Computed values

The (310) facet of Ir3Ti2Zn [No. 12] was studied in RPBE, where its RPBE adsorption energy of CO equals -1.74 eV.